Computed values

V2O3F (Pmma), temperature: 300 | Boltzmann equation in the hybrid HSE06 (remark: without scattering by spins) | average κ_L at 300 K (HSE06, BTE): 20.43 W/mK | smallest eigenvalue of the HSE06 κ_l tensor at 300 K: 8.55 W/mK | ratio of the largest to the smallest principal lattice thermal conductivity at 300 K calculated with the HSE06 hybrid functional: 3.7
ilmenite-type calcium stannate, temperature: 300 | Boltzmann equation in the hybrid HSE06 | average κ_L at 300 K (HSE06, BTE): 11.92 W/mK | lowest directional lattice thermal conductivity at 300 K from the Boltzmann transport equation with HSE06: 9.13 W/mK | lattice thermal conductivity anisotropy ratio κ_max/κ_min at 300 K (BTE, HSE06): 1.46 | mean relative phonon linewidth at 300 K (BTE, HSE06): 1.49 % | relative coherence contribution to the lattice thermal conductivity at 300 K (BTE, HSE06): 2.40 % [measured: CaSnO3 (Pnma): thermal conductivity 0.0327 W/(cm K) (ceramic, 318.7 K, sample density 5.08 g/cm3, water absorption 0.57%, longitudinal heat flow)]
Lu2ZrO5 (C2/c), temperature: 300 | Boltzmann equation in the hybrid HSE06 | average κ_L at 300 K (HSE06, BTE): 5.77 W/mK | smallest eigenvalue of the HSE06 κ_l tensor at 300 K: 5.54 W/mK | lattice thermal conductivity anisotropy ratio κ_max/κ_min at 300 K (BTE, HSE06): 1.12 | mean relative phonon linewidth at 300 K (BTE, HSE06): 2.10 % | relative coherence contribution to the lattice thermal conductivity at 300 K (BTE, HSE06): 6.00 %
Ga2GeHgP4 (Pmn21), temperature: 300, grain: 50 | Boltzmann equation in the hybrid HSE06 | average κ_L at 300 K (HSE06, BTE): 13.25 W/mK | lowest directional lattice thermal conductivity at 300 K from the Boltzmann transport equation with HSE06: 11.33 W/mK | lattice thermal conductivity anisotropy ratio κ_max/κ_min at 300 K (BTE, HSE06): 1.28 | mean relative phonon linewidth at 300 K (BTE, HSE06): 0.48 % | relative coherence contribution to the lattice thermal conductivity at 300 K (BTE, HSE06): 0.58 % | HSE06 mean lattice thermal conductivity κ_lat at 300 K including boundary scattering in 50 nm grains: 3.7 W/mK
La3InTe2 (lanthanum indium telluride) (C2/m), temperature: 300 | Boltzmann equation in the hybrid HSE06 (remark: without scattering by electrons; metallic, and in good metals electrons carry most of the heat; the lattice part leaves out scattering by electrons, so may be too high) | average κ_L at 300 K (HSE06, BTE): 10.93 W/mK | smallest eigenvalue of the HSE06 κ_l tensor at 300 K: 9.13 W/mK | ratio of the largest to the smallest principal lattice thermal conductivity at 300 K calculated with the HSE06 hybrid functional: 1.36
CaMgS2 (calcium magnesium sulfide) (R-3m), temperature: 300 | Boltzmann equation in the hybrid HSE06 | average κ_L at 300 K (HSE06, BTE): 8.52 W/mK | smallest eigenvalue of the HSE06 κ_l tensor at 300 K: 8.10 W/mK | lattice thermal conductivity anisotropy ratio κ_max/κ_min at 300 K (BTE, HSE06): 1.17 | mean relative phonon linewidth at 300 K (BTE, HSE06): 1.50 % | relative coherence contribution to the lattice thermal conductivity at 300 K (BTE, HSE06): 3.20 %
Hg2P4SiSn (I-4), temperature: 300 | Boltzmann equation in the hybrid HSE06 | average κ_L at 300 K (HSE06, BTE): 2.94 W/mK | lowest directional lattice thermal conductivity at 300 K from the Boltzmann transport equation with HSE06: 2.68 W/mK | lattice thermal conductivity anisotropy ratio κ_max/κ_min at 300 K (BTE, HSE06): 1.15 | mean relative phonon linewidth at 300 K (BTE, HSE06): 1.14 % | relative coherence contribution to the lattice thermal conductivity at 300 K (BTE, HSE06): 1.74 %
Y3PdO (yttrium palladium oxide) (Pnma), temperature: 300 | Boltzmann equation in the hybrid HSE06 (remark: without scattering by electrons; metallic, and in good metals electrons carry most of the heat; the lattice part leaves out scattering by electrons, so may be too high) | average κ_L at 300 K (HSE06, BTE): 2.08 W/mK | smallest eigenvalue of the HSE06 κ_l tensor at 300 K: 2.04 W/mK | lattice thermal conductivity anisotropy ratio κ_max/κ_min at 300 K (BTE, HSE06): 1.03
In2MgN22P12 (Pm), temperature: 300 | Boltzmann equation in the hybrid HSE06 | average κ_L at 300 K (HSE06, BTE): 20.73 W/mK | mean relative phonon linewidth at 300 K (BTE, HSE06): 0.57 % | relative coherence contribution to the lattice thermal conductivity at 300 K (BTE, HSE06): 1.35 %